DFT (r2SCAN) run on Ta4NbGe3 [I4/mcm] finished: volume of the conventional unit cell = 529.9 Å³, number of formula units Z = 4
PBE+D3(BJ) run on Ga2AlN3 [R3] finished: unit-cell volume (hexagonal axes, 36 atoms) = 405.9 Å³, volume per atom = 11.27 Å³